MgZnSe2 (space group P3m1, No. 156), free holes / r²SCAN with spin–orbit coupling / thermopower at room temperature for a doping level of 1e+18 cm⁻³ 571 μV/K / thermopower at room temperature for a doping level of 1e+19 cm⁻³ 375 μV/K / thermopower at room temperature for a doping level of 1e+20 cm⁻³ 189 μV/K / thermopower at room temperature for a doping level of 1e+21 cm⁻³ 56 μV/K
CaBi3O6 (space group R-3, No. 148) / HSE06 / theoretical bandgap energy 0.00 eV
lithium titanium pyrophosphate (space group P21, No. 4) / r²SCAN+U / electron occupation of the 3d subshell per titanium atom 2.0 / centroid of the occupied Ti 3d PDOS (E_VBM = 0) -3.23 eV / electron occupation of the 3p subshell per phosphorus atom 1.0 / centroid of the occupied P 3p PDOS (E_VBM = 0) -7.42 eV / electron occupation of the 2p subshell per oxygen atom 4.9 / centroid of the occupied O 2p PDOS (E_VBM = 0) -5.20 eV
junction between germanium and Ge0.875Sn0.125, coherently strained to (001)-oriented Ge0.875Sn0.125 / HSE06 with spin–orbit coupling / barrier height for electrons going from Ge to Ge0.875Sn0.125 -0.115 eV / barrier height for holes going from Ge to Ge0.875Sn0.125 -0.0178 eV / theoretical band gap of Ge 0.401 eV / theoretical band gap of Ge0.875Sn0.125 0.268 eV
Y2Ir3AlSi4 (space group P-4m2) / r2SCAN / electron occupation of the 3p subshell per silicon atom 2.8 / Si 3p-band center vs. EF (occupied states) -4.15 eV
MgHg2Se3 (space group Imm2, No. 44), La atom occupying a Hg lattice site, in the growth limit that most favours this defect / r²SCAN+rVV10 with HSE06 band edges / ΔHf (EF = E_VBM + Eg/2) 0.97 eV
RbAsTe2 (space group P1, No. 1) / r²SCAN+rVV10 / ΔHf -0.49 eV atom⁻¹
Pt4Zn3In (space group I4/mmm) / r2SCAN / Vzz at the In nucleus -6.83 ×10²¹ V/m² / (Vxx − Vyy)/Vzz at the In site 0.00 / magnitude of CQ(In) 128 MHz / highest In NQR frequency 21.3 MHz
Mo2Co5Rh (space group Amm2, No. 38) / PBEsol+DMFT / long-time d-shell moment in the paramagnet (maximum over sites) 0.292 μB / largest instantaneous d-shell moment m_inst 1.773 μB / quasiparticle mass renormalization 1.530
Ca4Te3Se (space group Cmmm, No. 65) / r²SCAN+rVV10 shifted to the HSE06 gap / refractive index in the long-wavelength limit 2.40 / electronic dielectric constant 5.75 / RI at 589 nm 2.57 / birefringence Δn at long wavelengths 0.002 / Δn at 589 nm 0.004 / E_onset (direct absorption, α = 1/μm) 3.29 eV
CuAu5In2 (space group Pmm2), -1% biaxial strain in the (010) plane / MACE-MPA-0 (machine-learned potential) / energy difference ΔE with respect to the unstrained lattice 0.682 meV/atom / average in-plane stress (σxx + σyy)/2 (tensile > 0) -0.567 GPa
K3Ag2CdCl9 (space group P-3m1, No. 164) / r²SCAN+rVV10 / ε″ (interband, 0.5 eV) 21 / ε″ (interband, 0.75 eV) 13 / ε″ (interband, 1 eV) 6.2 / ε″ (interband, 1.25 eV) 2.4 / ε″ (interband, 1.5 eV) 2.4 / ε″ (interband, 2 eV) 0.46
TiCuAg (space group P4/nmm, No. 129) / r2SCAN / ΔHf -0.03 eV atom⁻¹
NbCrP (space group Pnma, No. 62), (210) face, outermost layer P, subsurface Nb / r2SCAN / half the trace of the surface stress tensor (tensile positive) 1.1 N/m
Nb5S2 (space group I4/mmm, No. 139) / r²SCAN+rVV10 / bare Drude plasma energy 3.92 eV / lowest bare plasma energy over all polarisations 2.77 eV / lowest plasmon energy 21.98 eV / plasmonic FOM (−Re ε/Im ε) at 633 nm 0.16 / solar absorptance at zero transmittance 39 % / T_vis of a 10 nm film 22 %
C28H30O2S2 (space group P-1), at 2 GPa / DD-r²SCANH / theoretical direct band gap 2.367 eV
Ir5Sn7 (space group I4mm), at 300 K / r2SCAN / median free path ℓ of the phonons that carry heat 30 nm / thermal-conductivity-weighted median phonon group velocity 2.2 km s⁻¹ / median relaxation time τ of the heat carriers 13 ps
TlCaBiI6 (space group P312) / r²SCAN+rVV10 / mh (∥ ab) 1.3 mₑ / mh* (∥ c) 3.0 mₑ
junction between Sr0.5Pb0.5Sn0.75Ti0.25O3 and potassium tantalate, coherently strained to (001)-oriented KTaO3 / a dielectric-dependent hybrid with spin–orbit coupling (remark: this method failed a lab check: barrier for electrons) / barrier height for electrons going from Sr0.5Pb0.5Sn0.75Ti0.25O3 to KTaO3 -1.051 eV
C24H19NO5S (space group P1, No. 1) / r²SCAN+rVV10 / mean atomic volume 9.6 A^3/atom
Zr2AlSi2 (space group Immm, No. 71) / HSE06 / mean density of states in a window of roughly ±0.2 eV centred on EF 0.358 states/eV per atom
La6Ir2TeSe3 (space group C2/m, No. 12) / HSE06 / theoretical bandgap energy 0.00 eV
Rh2CuZn (space group Cm) / r2SCAN / average imaginary part of the interband relative permittivity (800–2500 nm) 52
In2ZrF11 (space group Ibam) / HSE06 / largest magnitude of the magnetisation integrated over one F-centred atomic sphere 0.65 μB
dinickel germanide (001) (Pnma) deposited on zirconia(210) (Pca21) / r²SCAN+rVV10 with HSE06 band edges (remark: this method failed a lab check: a barrier's change between two metals on one substrate) / Schottky barrier height for electrons 1.77 eV / Schottky barrier height for holes 3.73 eV
CsRb2ScCl6 (space group P21/c, No. 14) / r²SCAN+rVV10 shifted to the HSE06 gap / refractive index in the long-wavelength limit 1.63 / electronic dielectric constant 2.67 / RI at 589 nm 1.66 / birefringence Δn at long wavelengths 0.007 / Δn at 589 nm 0.007 / constringence 40
zirconium ditelluride (space group R-3m, No. 166) / r²SCAN+rVV10 (remark: metallic, and in good metals electrons carry most of the heat) / K/μ 1.97 / longitudinal wave speed cL 2.66 km s⁻¹ / vt 1.46 km s⁻¹ / average sound velocity 1.63 km s⁻¹ / Debye temperature (ΘD) 153 K / κ_min 0.31 W/m·K
YGe2 (space group Cmcm, No. 63) / r2SCAN / theoretical bandgap energy 0.00 eV; vs observed: YGe2 (Cc (tetragonal), I41/amd): band gap = 0 eV (a metal, no gap)
CaCu2AlS4 (space group I-42m, No. 121) / r2SCAN / worst-axis ρ0λ 277 ×10⁻¹⁶ Ω m²
Ba2CaSeO6 (space group Fm-3m), holes / HSE06 with spin–orbit coupling / thermopower at 600 K for a doping level of 1e+18 cm⁻³ 828 μV/K / thermopower at 600 K for a doping level of 1e+19 cm⁻³ 630 μV/K / thermopower at 600 K for a doping level of 1e+20 cm⁻³ 432 μV/K / thermopower at 600 K for a doping level of 1e+21 cm⁻³ 234 μV/K
EuIn2 (space group P63/mmc, No. 194) / r2SCAN / volume-normalized absorption cross section of a small nanosphere in water (400–700 nm) 12 μm²/μm³ / volume-normalized absorption cross section of a small nanosphere in water (700–1350 nm) 2.4 μm²/μm³
BaPt4Cd (space group F-43m, No. 216), +1% (001) biaxial strain / r2SCAN / mass per unit volume 14.44 g/cc / mean NN distance 2.881 Å / shortest Ba–neighbor distance in the first coordination shell 3.211 Å / distance from Ba to its farthest first-shell neighbor 3.376 Å / out-of-plane strain ε⊥ for the (001) orientation -1.145 %